{"formula": "monoclinic CdHg2S3", "sg": "C2", "case": "neutral missing mercury atom (VHg), 24-atom cell, from the pure elements", "xc": "OFR2", "remark": "doubtful: it includes the strain energy of another functional's geometry", "formation energy [eV]": 1.91}
{"formula": "CsRbAg2ZrTe4", "sg": "P2", "case": "neutral Ag vacancy (site 2 of 2), 36-atom cell, from the pure elements", "xc": "PET-OMat-S (machine-learned potential)", "formation energy [eV]": 0.94}
{"formula": "rhombohedral Mg3Hf2", "sg": "R-3m", "case": "neutral magnesium self-interstitial (Mg(i)), 35-atom cell, Mg-rich", "xc": "DFT (PBEsol)", "formation energy [eV]": 2.51}
{"formula": "rhombohedral NaBa3SbO6", "sg": "R-3c", "case": "neutral missing sodium atom (VNa), 44-atom cell, from the pure elements", "xc": "DFT (r2SCAN)", "formation energy [eV]": 4.15}
{"formula": "AuIn2", "sg": "Fm-3m", "case": "neutral In vacancy, In-rich", "xc": "DFT (r2SCAN)", "formation energy [eV]": 0.94}
{"formula": "cubic In3AlAs4", "sg": "P-43m", "case": "neutral missing indium atom (VIn), In-rich", "xc": "r2SCAN+rVV10", "formation energy [eV]": 4.00}
{"formula": "orthorhombic Cs2ZrO3 (cesium metazirconate)", "sg": "Cmcm", "case": "neutral missing oxygen atom (VO) (3-fold site), 36-atom cell, from the pure elements", "xc": "AM05", "remark": "doubtful: it includes the strain energy of another functional's geometry", "formation energy [eV]": 5.82}
{"formula": "tetragonal SrPd2SnAs", "sg": "P4/nmm", "case": "neutral missing tin atom (VSn), 30-atom cell, from the pure elements", "xc": "DFT (PBEsol)", "remark": "doubtful: it relaxed to a cell whose proportions differ from the given one's by over 8%", "formation energy [eV]": 2.23}
{"formula": "tetragonal CaZn4Ge3", "sg": "P4/mmm", "case": "neutral oxygen interstitial (O(i)), 32-atom cell, from the pure elements", "xc": "BEEF-vdW", "remark": "doubtful: it includes the strain energy of another functional's geometry", "formation energy [eV]": -0.47}
{"formula": "orthorhombic AlB4N5", "sg": "Imm2", "case": "neutral missing aluminum atom (VAl), 50-atom cell, from the pure elements", "xc": "SevenNet-0+D3(BJ) (machine-learned potential)", "formation energy [eV]": 5.46}
{"formula": "cubic CaMn7O12", "case": "neutral missing oxygen atom (VO), O-rich", "xc": "DFT (r2SCAN)", "formation energy [eV]": 3.87}
{"formula": "orthorhombic Al2PAs", "sg": "Pca2_1", "case": "neutral missing phosphorus atom (VP), 32-atom cell, from the pure elements", "xc": "r2SCAN+D3(BJ)", "remark": "doubtful: it includes the strain energy of another functional's geometry", "formation energy [eV]": 3.48}